InNi4La2P3 (P-4m2, No. 115); r2SCAN; unit cell volume (Z = 1): 164.4 Å³
Rb4KCd3F12 (Im-3m); r2SCAN; conventional cell volume: 722.8 Å³; number of formula units Z: 2; volume per atom: 18.07 Å³
EuO (Fm-3m); PBE; volume of the unit cell: 129.7 Å³; number of formula units Z: 4; volume per atom: 16.21 Å³
GaNiMn (P4/nmm, No. 129); r2SCAN; cell volume V (6 atoms): 83.52 Å³
ilmenite-type MnNiO3 (R-3, No. 148); PBEsol; unit cell volume (hexagonal axes): 270.7 Å³; number of formula units Z: 6
WV4Hf (F-43m, No. 216); MACE-MPA-0 (machine-learned potential); cell volume V (24 atoms): 365.5 Å³
InCuTi (Cmcm, No. 63); r2SCAN; cell volume V: 196.6 Å³; number of atoms in the cell: 12
Na2B3O (Cmmm); r2SCAN+rVV10; unit-cell volume: 295.0 Å³; number of formula units Z: 4
Bi2AlBaLi (I-4m2, No. 119); PET-OMat-S (machine-learned potential); volume of the unit cell (10 atoms): 306.6 Å³
InCo6N3 (Pmmm, No. 47); r2SCAN; unit-cell volume: 110.8 Å³; number of formula units Z: 1
NaN3 (P4/mmm, No. 123); SevenNet-l3i5+D3(BJ) (machine-learned potential); unit-cell volume: 53.46 Å³; number of atoms in the cell: 4; volume per atom: 13.37 Å³
Ti3ZrO8 (C222, No. 21); GFN1-xTB (tight binding); unit cell volume: 259.9 Å³; number of formula units Z: 2
As2S3 (Pmn2_1, No. 31); HSE06+D3(BJ); unit cell volume (Z = 2): 245.0 Å³
BiScSe2Te (R3m, No. 160); optB88-vdW; conventional cell volume (hexagonal axes): 427.9 Å³; number of formula units Z: 3
HgLi2S2 (I4/mmm, No. 139); r2SCAN; cell volume (Z = 2): 205.7 Å³; volume per atom: 20.57 Å³
VTiZrO (Immm, No. 71); LDA; unit-cell volume: 212.8 Å³; number of atoms in the cell: 16; volume per atom: 13.30 Å³
Hf2CN (C2, No. 5); SCAN; unit-cell volume: 283.6 Å³; number of formula units Z: 6
Ga4Mg4La3 (Immm, No. 71); r2SCAN; unit cell volume (22 atoms): 532.2 Å³
Ta2NiS6 (P4_2/mnm, No. 136); r2SCAN; cell volume (Z = 2): 342.3 Å³; volume per atom: 19.02 Å³
Cs2S3 (Cmc2_1, No. 36); PBEsol; cell volume: 662.6 Å³; number of atoms in the cell: 20; volume per atom: 33.13 Å³
2H-AlAgO2; PBEsol; unit cell volume (8 atoms): 87.62 Å³; volume per atom: 10.95 Å³
Hf2Ge (I4/mcm); SevenNet-l3i5 (machine-learned potential); cell volume: 233.4 Å³; number of formula units Z: 4
ordered Zn0.75Hg0.25Se (P-43m, No. 215); PBEsol; unit cell volume (8 atoms): 191.3 Å³
TiNbPb2O6 (Pmm2, No. 25); MACE-MPA-0 (machine-learned potential); unit cell volume (10 atoms): 136.8 Å³